- TaRhCuNi3 (No. 160): rMS-RPBEl cell volume (hexagonal axes, Z = 3) 217.6 Å³, volume per atom 12.09 Å³
- InGa3NAs3 (No. 156): PET-OMat-S (machine-learned potential) unit cell volume 176.7 Å³, number of formula units Z 1
- Ag2SiS2Te (Imm2): DFT-PBEsol unit cell volume (12 atoms) 282.1 Å³
- MgCd2S3 (No. 164): DFT-PBEsol cell volume V (6 atoms) 114.0 Å³
- CaPt3Ga2 (No. 191): SevenNet-0 (machine-learned potential) unit cell volume 110.4 Å³, number of formula units Z 1
- Pt5PdGe2Si (Pm): MACE-MPA-0 (machine-learned potential) unit cell volume 138.8 Å³, number of formula units Z 1, volume per atom 15.42 Å³
- Mo (No. 229): PET-OMAD-S (machine-learned potential) cell volume 30.66 Å³, number of atoms in the cell 2
- HgZn3S3Te (No. 160): DFT-PBEsol unit-cell volume (hexagonal axes) 540.6 Å³, number of formula units Z 3